[DFT-PBE] monoclinic ScIn2BN4 (Pm, No. 6): volume of the conventional unit cell = 104.4 Å³, number of formula units Z = 1, volume per atom = 13.05 Å³
[DFT-PBEsol] tetragonal NaAlSi (P4/nmm, No. 129): volume of the conventional unit cell (Z = 2) = 123.4 Å³